First-principles data

When N6 Nb2 Ti1 Zr3 (space group P$\bar{6}$m2) is calculated with PET-MAD-S 1.6 (machine-learned potential), the unit cell volume is 133.8 Å³ and the number of formula units Z is 1. When Se1 Te2 Y1 (space group Cmcm) is calculated with vdW-DF3-opt2, the volume of the conventional unit cell is 442.6 Å³ and the number of formula units Z is 4. When Cd1 Ga4 O8 Zn1 (space group F$\bar{4}$3m) is calculated with PBEsol, the conventional cell volume is 614.8 Å³, the number of formula units Z is 4 and the volume per atom is 10.98 Å³. We ran PBEsol on CdZnTe2 (space group R3m) and found that its cell volume V (hexagonal axes, 12 atoms) is 372.1 Å³ and its volume per atom is 31.01 Å³. When Mn2Fe3Ni3 (space group P-4m2) is calculated with r2SCAN, the volume of the unit cell (Z = 1) is 96.08 Å³. When Sb5 Sc6 Se1 (space group C2/m) is calculated with r²SCAN+rVV10, the unit cell volume (24 atoms) is 583.4 Å³. When Ba2 Cu1 O2 Te1 (space group P4/mmm) is calculated with MACE-MPA-0 (machine-learned potential), the unit-cell volume is 133.8 Å³ and the number of formula units Z is 1. We ran PBE on Ce1 N4 Ti2 (space group Cmcm) and found that its unit cell volume is 317.0 Å³ and its number of formula units Z is 4. When Br4 Cl3 I1 (space group Imm2) is calculated with r²SCAN+D3(BJ), the cell volume V (Z = 2) is 491.6 Å³. When Au2 Ca1 Ge1 S4 (space group I222) is calculated with PET-OMAD-S (machine-learned potential), the unit-cell volume is 362.3 Å³ and the number of atoms in the cell is 16. When N4 Nb2 Ta1 Zr1 (space group Pmm2) is calculated with PBEsol, the volume of the conventional unit cell is 85.84 Å³, the number of atoms in the cell is 8 and the volume per atom is 10.73 Å³. When Cu1 Hf1 Sn1 (space group P6$_3$mc) is calculated with PBEsol, the unit cell volume (Z = 2) is 107.4 Å³.